Calculated properties

We ran optPBE-vdW on CdMg2ZnS4 [P3m1] and found that its volume of the conventional unit cell is 185.6 Å³ and its number of formula units Z is 1.

We ran HSE06+D3(BJ) on monoclinic C6N4 (ethenetetracarbonitrile) [P2_1/c] and found that its conventional cell volume (20 atoms) is 311.9 Å³.